Computed values

At the r2SCAN+rVV10 level, lanthanum yttrium nickel sulfide (LaYNiS5) (space group Pmc21) shows a cell volume V of 313.6 Å³, a number of formula units Z of 2 and a volume per atom of 19.60 Å³. At the GGA-PBEsol level, cesium magnesium tin sulfide (Cs2MgSnS4) (space group I-42m) shows a cell volume V of 462.3 Å³, a number of formula units Z of 2 and a volume per atom of 28.89 Å³. According to HSE06+D3, potassium manganese gold fluoride (K2MnAuF8) (space group C2/m) has a cell volume V (Z = 2) of 375.8 Å³. At the PET-MAD-S 1.6+D3(BJ) (machine-learned potential) level, YAt3 (space group Cmcm) shows a cell volume V of 623.3 Å³, a number of atoms in the cell of 16 and a volume per atom of 38.96 Å³. According to GGA-PBEsol, cesium potassium lanthanum sulfide (Cs2KLa3S6) (space group C2/m) has a cell volume V of 735.8 Å³ and a number of atoms in the cell of 24. According to r²SCAN, RhSn3 intermetallic (space group Cmce) has a cell volume V (Z = 8) of 700.5 Å³. At the GGA-PBEsol level, KLaTi2O6 (space group Amm2) shows a cell volume V of 235.6 Å³, a number of atoms in the cell of 20 and a volume per atom of 11.78 Å³. According to r²SCAN, BaCaMgP2 (space group P3m1) has a cell volume V of 140.7 Å³, a number of formula units Z of 1 and a volume per atom of 28.13 Å³. According to GGA-PBEsol, TiRuAl2 (space group I-4m2) has a cell volume V of 113.3 Å³ and a number of atoms in the cell of 8. At the r²SCAN level, bismuth molybdenum oxide (BiMo2O7) (space group P2/c) shows a cell volume V of 266.6 Å³ and a number of atoms in the cell of 20. According to GGA-PBEsol, Ni3AgCuGa3 intermetallic (space group Pmm2) has a cell volume V (Z = 1) of 103.3 Å³. According to r²SCAN, Ba7Hf6TiO21 (space group R-3) has a cell volume V (hexagonal axes, Z = 3) of 1502 Å³. According to r2SCAN+U, Ca2CoWO6 (space group C2/m) has a cell volume V of 235.0 Å³ and a number of formula units Z of 2. At the SevenNet-l3i5 (machine-learned potential) level, Zn5SSe3Te (space group Imm2) shows a cell volume V (20 atoms) of 481.2 Å³ and a volume per atom of 24.06 Å³. According to vdW-DF, AuCd-type MoPt has a cell volume V (Z = 2) of 63.67 Å³. At the SevenNet-0 (machine-learned potential) level, lead mercury oxide (Pb4HgO5) (space group I4/m) shows a cell volume V of 361.8 Å³ and a number of formula units Z of 2.